Simulation summary

Within DFT (PBEsol), TiNiAl2 (Pmc21) is found to have a cell volume (8 atoms) of 112.3 Å³. PbSe (P63mc) was studied in DFT-LDA, where its unit cell volume (Z = 4) equals 234.2 Å³. HfZrMoSe₆ (P312, #149) was studied in r2SCAN+rVV10, where its cell volume (9 atoms) equals 217.0 Å³. Within revTPSS, TiAuGeSi (P4/nmm, #129) is found to have a cell volume V (8 atoms) of 126.4 Å³. Within DFT (PBE), HfSiC2 (P3m1) is found to have a conventional cell volume of 158.9 Å³ and a number of formula units Z of 3. LiBa₂AgP₂ (P-6m2, #187) was studied in r2SCAN meta-GGA, where its volume of the unit cell equals 155.0 Å³, its number of formula units Z equals 1 and its volume per atom equals 25.84 Å³. Within DFT (PBEsol), Mg₂PtAuSnSb (R3m, #160) is found to have a unit cell volume (hexagonal axes) of 383.6 Å³ and a number of formula units Z of 3. Within r2SCAN meta-GGA, La₁₂UIr₅O₃₆ (P-1, #2) is found to have a unit cell volume (54 atoms) of 813.2 Å³. Within SevenNet-l3i5 (machine-learned potential), scheelite-type KTcO₄ is found to have a cell volume V (24 atoms) of 440.0 Å³. Co₅Ir₃P₄ (P-43m, #215) was studied in DFT (PBE), where its cell volume V equals 152.2 Å³ and its number of formula units Z equals 1. YPSe₃ (P6₃/m, #176) was studied in r2SCAN+rVV10, where its cell volume (10 atoms) equals 210.9 Å³. Within r2SCAN meta-GGA, FeNi5Pd2 (I4/mmm) is found to have a unit-cell volume of 189.9 Å³ and a number of formula units Z of 2. Al₆NP₂As₃ (P3m1, #156) was studied in PET-OMat-S (machine-learned potential), where its cell volume equals 243.9 Å³ and its number of atoms in the cell equals 12. BaAuSi (P6₃/mmc, #194) was studied in r2SCAN+SOC, where its volume of the conventional unit cell (Z = 2) equals 162.0 Å³. Within r2SCAN+rVV10, Sn₂RuSe₆ (C2/m, #12) is found to have a volume of the unit cell of 2928 Å³ and a number of atoms in the cell of 126. MoPd5 (P-62m) was studied in DFT-LDA, where its volume of the unit cell (Z = 1) equals 85.36 Å³. GeTi₂O₆ (C222, #21) was studied in MACE-MPA-0+D3(BJ) (machine-learned potential), where its unit cell volume equals 340.8 Å³ and its number of atoms in the cell equals 18. MoSSe (P6₃mc, #186) was studied in optB88-vdW, where its cell volume V equals 119.3 Å³ and its number of atoms in the cell equals 6. Ti₆N (Cmmm, #65) was studied in revTPSS, where its volume of the conventional unit cell equals 208.8 Å³ and its number of atoms in the cell equals 14. LiF (Fm-3m, #225) was studied in r2SCAN meta-GGA, where its volume of the unit cell (8 atoms) equals 63.52 Å³. NbTiSi₄ (Amm2, #38) was studied in PET-OMat-S (machine-learned potential), where its conventional cell volume equals 176.7 Å³ and its number of atoms in the cell equals 12. Within r2SCAN meta-GGA, BaPt3P (P4mm) is found to have a cell volume V (Z = 1) of 97.55 Å³. Within DFT (PBEsol), V₆C₃N₂ (C2/m, #12) is found to have a cell volume of 205.1 Å³ and a number of formula units Z of 2. Within DFT (PBE), WGaB (Cmcm) is found to have a unit cell volume of 142.2 Å³ and a number of formula units Z of 4.